DFT results

[r2SCAN] CaTi4(AsO4)6 [R-3, #148]: mean Ca on-site force constant = 90 N/m, mean Ti on-site force constant = 364 N/m, mean As on-site force constant = 773 N/m, mean O on-site force constant = 277 N/m
[r2SCAN] SrMnPtO6 [P312, #149]: mean Sr on-site force constant = 81 N/m, mean Mn on-site force constant = 378 N/m, mean Pt on-site force constant = 733 N/m, mean O on-site force constant = 210 N/m
[r2SCAN+U] monoclinic FeAsO4: mean Fe on-site force constant = 292 N/m, mean As on-site force constant = 752 N/m, mean O on-site force constant = 276 N/m
[r2SCAN+rVV10] CuInTeS [Cc]: mean Cu on-site force constant = 63 N/m, mean In on-site force constant = 130 N/m, mean Te on-site force constant = 126 N/m, mean S on-site force constant = 137 N/m